Computed values

[r2SCAN] monoclinic AlCa2Pt2 in C2/c: F adsorption energy (r2SCAN) = -2.756 eV
[r2SCAN+rVV10] rhombohedral CdCl6KRb3 in R-3c: electron effective mass in the ab plane = 0.54 mₑ, electron effective mass along the c axis = 0.51 mₑ
[r2SCAN+rVV10 with HSE06 band edges] orthorhombic As3In4P in Pmm2, C dopant on a P site: acceptor ionization energy (0/-) = 0.02 eV, (0/-) charge transition level below the CBM = 0.62 eV
[r2SCAN+U] triclinic NiO7P2Zn in P-1: unsigned quadrupole coupling constant (QCC) of Ni = 30.4 MHz, highest pure quadrupole resonance frequency of nickel = 15.2 MHz
[HSE06 + spin-orbit coupling] CdGaAsS in R3m, holes: peak relaxation-time-normalized power factor at 300 K = 5.8 ×10¹⁰ W/(m K² s), peak relaxation-time-normalized power factor at 600 K = 18 ×10¹⁰ W/(m K² s), peak relaxation-time-normalized power factor at 900 K = 34 ×10¹⁰ W/(m K² s)
[r2SCAN] tetragonal B2Ru5WY2 in P4/mbm, Mössbauer hyperfine parameters of 99Ru: mean isomer shift δ with respect to metallic ruthenium = -0.16 mm/s
[rigid-ion Morse (force field)] ilmenite-type O3SnZn, [0001] axis strained uniaxially by +0.5%: ΔE vs. the undeformed cell = 0.176 meV/atom, uniaxial stress σ (positive in tension) = 1.003 GPa
[r2SCAN] monoclinic Be2CaO8P2 in P21/c: E_hull = 0.0 meV/atom, cohesive energy = 5.92 eV per atom, calculated density = 2.90 g/cm3; vs experiment: density = 2.88 g/cm³ (hurlbutite, X-ray cell)
[r2SCAN] trigonal Co2Rh3 in P-3m1: maximum local moment m_max = 2.21 μB, Js = 0.00 T, Fermi-level spin polarization magnitude = 0.00 %, magnetic energy difference ΔE = E_other − EFM (lowest-energy other order) = -8 meV per magnetic atom
[PBEsol] Au3SeF2 in Immm: lowest zone-center optical phonon frequency (negative if imaginary) = -48.15 1/cm
[r2SCAN+rVV10] monoclinic Al5InSb6 in Cm, (0 1 0) face: surface energy per unit area = 0.68 J m⁻²
[HSE06] TaTi3C2N2 in I4/mmm: mean density of states in a window of roughly ±0.2 eV centred on EF = 0.281 states/eV per atom
[r2SCAN with HSE06 band edges] monoclinic In2O7Ti2 in C2/m, Mg dopant on an In site, in the growth limit that most favours this defect: formation energy in the +2 charge state with the Fermi level at the valence band maximum = 0.61 eV, formation energy in the 0 charge state with the Fermi level at the valence band maximum = 2.11 eV, formation energy in the -1 charge state with the Fermi level at the valence band maximum = 3.12 eV
[r2SCAN] orthorhombic Al4O7Sn in Pmn21, absolute temperature 300 K: κL along a = 6.8 W m⁻¹ K⁻¹, κ_lat (b axis) = 8.6 W m⁻¹ K⁻¹, lattice thermal conductivity κl in the c direction = 8.6 W m⁻¹ K⁻¹
[r2SCAN] orthorhombic CuKS3Ti in Cmcm: shear modulus = 30 GPa, Young's modulus of elasticity = 74 GPa
[r2SCAN+U] Cu2Mg(PO4)2 in P21/c, temperature: 300 (remark: without scattering by spins): largest eigenvalue of κ_lat (r2SCAN+U, phonon BTE, T = 300 K) = 2.69 W m⁻¹ K⁻¹, r2SCAN+U BTE mean phonon thermal conductivity at 300 K neglecting phonon-isotope scattering = 2.31 W m⁻¹ K⁻¹, lattice thermal conductivity along the a axis at 300 K from the Boltzmann transport equation with r2SCAN+U = 1.98 W m⁻¹ K⁻¹, r2SCAN+U phonon thermal conductivity in the b direction at 300 K from the Boltzmann transport equation = 2.26 W m⁻¹ K⁻¹, κL along c at 300 K (r2SCAN+U, phonon BTE) = 2.68 W m⁻¹ K⁻¹